First-principles data

alpha-zirconium; r2SCAN+D4; unit-cell volume: 46.80 Å³; number of atoms in the cell: 2
Pd₆Si [Cmcm]; r²SCAN; conventional cell volume: 413.3 Å³; number of atoms in the cell: 28; volume per atom: 14.76 Å³
BeTe [P-3m1]; rev-vdW-DF2; cell volume: 93.59 Å³; number of formula units Z: 2
B₂HfNb [Amm2]; HSE06; unit cell volume (8 atoms): 96.44 Å³